CaPtSn2Si (I4mm) by GGA-PBEsol → enthalpy of formation -0.58 eV atom⁻¹